Simulation summary

Formula, Space group, Theory, Atomic volume [A^3/atom]
BeMo3Se4, P1, r2SCAN, 19.7